DFT results

- Sr6Mn3RuO14 in Amm2, 99Ru nuclear gamma resonance (NGR) spectrum: r²SCAN δ(Ru) relative to metallic Ru 0.02 mm/s, Mössbauer quadrupole coupling of ruthenium -0.16 mm/s, main component V_zz of the EFG tensor at Ru -2.09 ×10²¹ V/m², EFG asymmetry parameter η at the Ru site 0.04
- Ta3Nb3Ru2 in Immm, 99Ru Mössbauer spectrum: r²SCAN δ(Ru) relative to metallic Ru -0.04 mm/s, Mössbauer quadrupole coupling of ruthenium -0.53 mm/s, main component V_zz of the EFG tensor at Ru -6.80 ×10²¹ V/m², EFG asymmetry parameter η at the Ru site 0.01